We ran r2SCAN meta-GGA on Cu5O2(AsO4)2 [P-1] and found that its Debye-averaged speed of sound is 3.06 km/s, its longitudinal sound velocity along the fastest direction is 7.39 km/s, its minimum sound velocity over all directions is 2.09 km/s, its polycrystalline acoustic impedance is 28.3 MRayl and its Cahill minimum thermal conductivity κ_min at 300 K is 1.05 W m⁻¹ K⁻¹.